Calculated properties

[HSE06] zircon-type ZrSiO4, N-N pair (N_O–N_O) (remark: N_O–N_O(+4) may not be converged; the host may rearrange around N_O–N_O(+4)): E_bind for (N_O–N_O)^{+4} from N_O^{+2} + N_O^{+2} (isolated defects minus complex) = 3.21 eV
[HSE06] AlN, Si-vacancy pair (Si_Al–V_N) (remark: Si_Al–v_N(-4) may not be converged): E_bind for (Si_Al–V_N)^{-4} from Si_Al^{-1} + V_N^{-2} + e⁻ (isolated defects minus complex) = 2.68 eV
[r2SCAN] 4H-SiC, Mg-H pair (Mg_Si–H_i): E_bind for (Mg_Si–H_i)^{+1} from Mg_Si^{0} + H_i^{+1} (isolated defects minus complex) = 1.47 eV, E_bind for (Mg_Si–H_i)^{0} from Mg_Si^{-1} + H_i^{+1} (isolated defects minus complex) = 1.90 eV, E_bind for (Mg_Si–H_i)^{-1} from Mg_Si^{-2} + H_i^{+1} (isolated defects minus complex) = 2.37 eV
[HSE06] ferroelectric orthorhombic HfO2, Si-vacancy pair (Si_Hf–V_Hf) (remark: Si_Hf–v_Hf(-4) may not be converged; v_Hf(-4) may not be converged; v_Hf can rearrange into a lower defect): E_bind for (Si_Hf–V_Hf)^{-4} from Si_Hf^{0} + V_Hf^{-4} (isolated defects minus complex) = 1.41 eV
[HSE06] cubic Y2O3, Ge-Hf pair (Ge_Y–Hf_Y) (remark: some electrons of Ge_Y(-2) may be the host's own): E_bind for (Ge_Y–Hf_Y)^{-1} from Ge_Y^{-2} + Hf_Y^{+1} (isolated defects minus complex) = 0.93 eV, E_bind for (Ge_Y–Hf_Y)^{-2} from Ge_Y^{-2} + Hf_Y^{0} (isolated defects minus complex) = 1.04 eV
[HSE06] Si, C-Sb pair (C_Si–Sb_Si): E_bind for p-type limit, EF = Ev (isolated defects minus complex) = -0.11 eV, E_bind for EF = Ev + Eg/2 (isolated defects minus complex) = -0.11 eV, E_bind for n-type limit, EF = Ec (isolated defects minus complex) = 0.05 eV, E_bind for neutral pair from neutral constituents (isolated defects minus complex) = 0.02 eV
[HSE06] cubic Sc2O3, F-vacancy pair (F_O–V_Sc): E_bind for (F_O–V_Sc)^{-2} from F_O^{+1} + V_Sc^{-3} (isolated defects minus complex) = 1.37 eV
[HSE06] ZnO, Cu-vacancy pair (Cu_Zn–V_O): E_bind for (Cu_Zn–V_O)^{+2} from Cu_Zn^{0} + V_O^{+2} (isolated defects minus complex) = 0.60 eV, E_bind for (Cu_Zn–V_O)^{+1} from Cu_Zn^{0} + V_O^{+1} (isolated defects minus complex) = 0.90 eV, E_bind for (Cu_Zn–V_O)^{-1} from Cu_Zn^{0} + V_O^{0} + e⁻ (isolated defects minus complex) = 0.92 eV
[HSE06] α-quartz SiO2 (space group P3_221), C-vacancy pair (C_Si–V_O) (remark: some electrons of C_Si(-2) may be the host's own; the host may rearrange around C_Si(-2)): E_bind for (C_Si–V_O)^{-2} from C_Si^{-2} + V_O^{0} (isolated defects minus complex) = 1.62 eV
[HSE06] GaN, vacancy-vacancy pair (V_Ga–V_N) (remark: a lower state of v_Ga–v_N(+2) may be missing): E_bind for (V_Ga–V_N)^{+2} from V_Ga^{+1} + V_N^{+1} (isolated defects minus complex) = 2.19 eV
[r2SCAN] zinc blende Si0.5Ge0.5 (space group F-43m), As-vacancy pair (As_Si–V_Ge), an ordered alloy (remark: As_Si–v_Ge(-1) can rearrange into a lower defect; v_Ge(-2) can rearrange into a lower defect): E_bind for (As_Si–V_Ge)^{-1} from As_Si^{+1} + V_Ge^{-2} (isolated defects minus complex) = 1.68 eV
[HSE06] CuAu-I ordered In0.5Ga0.5As, Be-vacancy pair (Be_Ga–V_In), an ordered alloy (remark: Be_Ga–v_In(0) can rearrange into a lower defect; the host may rearrange around Be_Ga–v_In(0); Be_Ga–v_In can rearrange into a lower defect; v_In can rearrange into a lower defect): E_bind for (Be_Ga–V_In)^{0} from Be_Ga^{-1} + V_In^{0} + h⁺ (isolated defects minus complex) = 0.93 eV
[HSE06] h-BN (space group P63/mmc), B on N's site next to Be on B's site (remark: B_N–Be_B(+3) may not be converged; B_N(+1) may not be converged): E_bind for (B_N–Be_B)^{+3} from B_N^{+1} + Be_B^{0} + 2 h⁺ (isolated defects minus complex) = 5.90 eV
[HSE06] A-type La2O3, vacancy-vacancy pair (V_O–V_O): E_bind for (V_O–V_O)^{+3} from V_O^{+1} + V_O^{+2} (isolated defects minus complex) = -0.28 eV, E_bind for (V_O–V_O)^{+2} from V_O^{+1} + V_O^{+1} (isolated defects minus complex) = -0.25 eV, E_bind for (V_O–V_O)^{+1} from V_O^{0} + V_O^{+1} (isolated defects minus complex) = -0.02 eV, E_bind for (V_O–V_O)^{0} from V_O^{0} + V_O^{0} (isolated defects minus complex) = -0.37 eV
[HSE06] bixbyite In2O3, C-H pair (C_O–H_i) (remark: the host may rearrange around C_O–H_i(+5); C_O–H_i(+5) may not be converged; C_O(+6) may not be converged): E_bind for EF = Ev + Eg/2 (isolated defects minus complex) = -1.19 eV
[HSE06] zinc-blende ZnS (space group F-43m), Cl on S's site next to Cl on S's site (remark: the host may rearrange around Cl_S–Cl_S(0)): E_bind for (Cl_S–Cl_S)^{0} from Cl_S^{+1} + Cl_S^{+1} + 2 e⁻ (isolated defects minus complex) = 0.96 eV